{"compound": "TiZr3Se8", "space_group": "Pmm2", "method": "PBE+D3(BJ)", "unit-cell volume (12 atoms) [Å³]": 297.9}
{"compound": "SnSiCo6Ge4", "space_group": "P6/mmm", "method": "PBEsol", "conventional cell volume [Å³]": 164.3, "number of atoms in the cell": 12}
{"compound": "Cu2CdSiS4", "space_group": "I-42m", "method": "PET-MAD-S 1.6 (machine-learned potential)", "conventional cell volume [Å³]": 305.5, "number of atoms in the cell": 16, "volume per atom [Å³]": 19.09}
{"compound": "InCa2", "space_group": "P63/mmc", "method": "r2SCAN", "unit cell volume [Å³]": 190.2, "number of atoms in the cell": 6}
{"compound": "PbCs2BrI3", "space_group": "Immm", "method": "PBEsol", "conventional cell volume (14 atoms) [Å³]": 690.2, "volume per atom [Å³]": 49.30}
{"compound": "In2TeS", "space_group": "P-6m2", "method": "r2SCAN+rVV10", "volume of the conventional unit cell [Å³]": 246.0, "number of formula units Z": 2, "volume per atom [Å³]": 30.75}
{"compound": "CoFeO2", "space_group": "R-3m", "method": "PET-OMat-S (machine-learned potential)", "remark": "doubtful: it relaxed to a cell whose proportions differ from the given one's by over 8%", "volume of the conventional unit cell (hexagonal axes) [Å³]": 122.9, "number of atoms in the cell": 12}
{"compound": "Fe3Pt2Pd5", "space_group": "P4/mmm", "method": "PBEsol", "unit cell volume (Z = 1) [Å³]": 138.4}